Calculated properties

| crystal | space group | method | remark | result |
|---|---|---|---|---|
| SnZnPb2S4 | No. 25 | r2SCAN meta-GGA | - | mass density 6.228 g/cm^3; mean nearest-neighbour distance 2.688 Å; a-axis length 3.962 Å; lattice parameter b 5.803 Å; cell parameter along the c axis 8.427 Å; average of the 6 shortest interatomic distances from the Zn site 2.762 Å |
| BiN | No. 186 | r2SCAN meta-GGA | - | mass density 8.83 g/cm^3; formation energy ΔEcp relative to the most competing phases 841 meV atom⁻¹; cohesive energy (E_coh) 2.70 eV/atom |
| Ag2CdGeTe2Se2 | C2 | r2SCAN+rVV10 | - | mass density 5.91 g/cm^3; formation energy ΔEcp relative to the most competing phases 33 meV atom⁻¹; cohesive energy (E_coh) 3.00 eV/atom |
| non-crystalline WSi (atomic ratio W:Si = 62:38) | - | r2SCAN meta-GGA | a learned potential made the glass | ρ 13.8 g/cm^3 |
| NiPdZr2Si4 | No. 6 | r2SCAN meta-GGA | - | mass density 6.057 g/cm^3; mean nearest-neighbour distance 2.499 Å; a-axis length 6.050 Å; lattice parameter b 3.002 Å; cell parameter along the c axis 6.942 Å; conventional unit-cell parameter β 90.06 deg |
| Si–Mg–O–N glass (38.1 at.% Si, 5.2 at.% Mg, 7.4 at.% O and 49.3 at.% N) | - | r2SCAN+rVV10 | a learned potential made the glass | ρ 3.002 g/cm^3; Young's modulus (Y) 229.297 GPa; avg. CN of cations 4.059; bond length averaged over all bonds 1.782 Å; E_form -1.314 eV/atom |
| Ti3Li2O6 | No. 70 | r2SCAN meta-GGA | - | mass density 4.05 g/cm^3; formation energy ΔEcp relative to the most competing phases 26 meV atom⁻¹; cohesive energy (E_coh) 6.11 eV/atom; density of states at the Fermi level 0.29 per eV per atom |
| Sc6CoSe5 | No. 12 | r2SCAN meta-GGA | - | mass density 4.88 g/cm^3 |
| amorphous Si74B26 oxide | - | r2SCAN+rVV10 | a learned potential made the glass | ρ 2.170 g/cm^3; Young's modulus (Y) 54.556 GPa; avg. CN of cations 3.738; bond length averaged over all bonds 1.569 Å; E_form -2.846 eV/atom |
| VBiO3 | No. 9 | r2SCAN+U | - | mass density 8.25 g/cm^3; formation energy ΔEcp relative to the most competing phases 56 meV atom⁻¹ |
| Hf9Li3N11 | No. 186 | r2SCAN meta-GGA | - | mass density 11.48 g/cm^3; formation energy ΔEcp relative to the most competing phases 47 meV atom⁻¹; cohesive energy (E_coh) 6.72 eV/atom; density of states at the Fermi level 0.12 per eV per atom |
| BiIn5Se | No. 150 | r2SCAN+rVV10 | - | mass density 7.01 g/cm^3; formation energy ΔEcp relative to the most competing phases 84 meV atom⁻¹; cohesive energy (E_coh) 2.75 eV/atom; density of states at the Fermi level 0.35 per eV per atom |
| non-crystalline FeCoSiB (atomic ratio Fe:Co:Si:B = 63:11:10:16) | - | r2SCAN meta-GGA | a learned potential made the glass | ρ 7.148 g/cm^3; average coordination number 12.14; bond length averaged over all bonds 2.476 Å; E_form -0.033 eV/atom |
| TiO3 | No. 63 | r2SCAN+D3(BJ) | - | mass density 3.890 g/cm^3; mean nearest-neighbour distance 1.734 Å; a-axis length 3.923 Å; lattice parameter b 14.19 Å; cell parameter along the c axis 2.941 Å; average distance from the O site to the atoms in its nearest-neighbour shell 1.857 Å |
| Ba3Ge2N2 | No. 11 | r2SCAN meta-GGA | - | mass density 5.33 g/cm^3; formation energy ΔEcp relative to the most competing phases -28 meV atom⁻¹; cohesive energy (E_coh) 4.11 eV/atom; density of states at the Fermi level 0.20 per eV per atom |
| Hg2As3P | No. 6 | r2SCAN meta-GGA | - | mass density 6.80 g/cm^3; cohesive energy (E_coh) 2.09 eV/atom; density of states at the Fermi level 0.11 per eV per atom |